DFT results

PtSbTe (P2_13, No. 198)
functional: DFT-r2SCAN
ΔHf: -0.43 eV/atom

MoB2 (P6_3/mmc, No. 194), no spin
functional: DFT-r2SCAN
ΔHf: -0.34 eV/atom
experiment: MoB2 (hexagonal, P6/mmm): formation enthalpy -96.2 kJ/mol (298 K)

Li2MgAg3 (P-3m1, No. 164)
functional: DFT-PBEsol
ΔHf: -0.21 eV/atom

KGdGeS4 (P2_1, No. 4)
functional: r2SCAN+rVV10
ΔHf: -1.46 eV/atom

AlMoC2 (P-6m2, No. 187)
functional: DFT-PBEsol
ΔHf: 0.20 eV/atom

MgCuP (Pnma, No. 62)
functional: DFT-PBE
ΔHf: -0.45 eV/atom

alpha-AgGaO2
functional: r2SCAN+rVV10
ΔHf: -1.47 eV/atom

Mg3TiB8 (P6/mmm)
functional: DFT-PBEsol
ΔHf: -0.32 eV/atom

rock-salt ZnO
functional: DFT-r2SCAN
ΔHf: -1.53 eV/atom
experiment: ZnO (wurtzite, P63mc): formation enthalpy -350 kJ/mol (300 K)

Ca(IO3)2 (C2/c, No. 15)
functional: DFT-r2SCAN
ΔHf: -1.09 eV/atom
experiment: Ca(IO3)2 (P21/c): formation enthalpy -1002.5 kJ/mol (single crystal, 298 K)

RbLaSe3 (Pmmn, No. 59)
functional: r2SCAN+rVV10
ΔHf: -1.64 eV/atom

NaYOsH6 (F-43m, No. 216)
functional: r2SCAN+rVV10
ΔHf: -0.59 eV/atom

vacancy-ordered double perovskite Cs2SnBr6 (Fm-3m, No. 225)
functional: SCAN
remark: doubtful: it includes the strain energy of another functional's geometry
ΔHf: -1.55 eV/atom

Cs2AuCl6 (Cmmm, No. 65)
functional: rev-vdW-DF2
ΔHf: -1.21 eV/atom

AgCl (P6_3mc, No. 186)
functional: DFT-PBEsol
ΔHf: -0.40 eV/atom
experiment: AgCl (cubic, Fm-3m): formation enthalpy -127 kJ/mol, or -0.6581 eV/atom (298 K)

A15 Nb3Ir
functional: revPBE
ΔHf: -0.43 eV/atom

Li11Si6As5Te22 (C2)
functional: r2SCAN+rVV10
ΔHf: -0.45 eV/atom

RbSbB2O6 (Cc)
functional: DFT-r2SCAN
ΔHf: -2.21 eV/atom

BiCdO2Cl (P2_1/m, No. 11)
functional: r2SCAN+rVV10
ΔHf: -1.43 eV/atom

TlPtF6 (R-3, No. 148)
functional: DFT-r2SCAN
ΔHf: -1.69 eV/atom

Ti2Ru (I4/mmm, No. 139)
functional: DFT-r2SCAN
ΔHf: -0.56 eV/atom

Na2F (P-3m1)
functional: PET-MAD-S 1.6 (machine-learned potential)
ΔHf: -1.85 eV/atom

Cu4SiAs3P5 (P-1, No. 2)
functional: DFT-HSE06
ΔHf: -0.14 eV/atom

ordered Mg0.5Zn0.5Al2O4 (F-43m, No. 216)
functional: RPBE
ΔHf: -2.62 eV/atom

Nb3RuAs8 (Cm, No. 8)
functional: DFT-r2SCAN
ΔHf: -0.46 eV/atom

RbSn2F5 (Imm2)
functional: r2SCAN+rVV10
ΔHf: -2.62 eV/atom

Cr2SbAsO6 (Pmc2_1, No. 26)
functional: DFT-r2SCAN
ΔHf: -1.69 eV/atom

LuRuB2 (Pnma)
functional: DFT-r2SCAN
ΔHf: -0.70 eV/atom

BaAgP (P6_3/mmc, No. 194)
functional: DFT-PBEsol
ΔHf: -0.78 eV/atom

Ca6PN3 (R3, No. 146)
functional: r2SCAN+rVV10
ΔHf: -1.08 eV/atom

WVC2 (P-4m2, No. 115)
functional: DFT-r2SCAN
ΔHf: 0.16 eV/atom

La2ZnNiO5 (Ima2, No. 46)
functional: r2SCAN+U
ΔHf: -2.73 eV/atom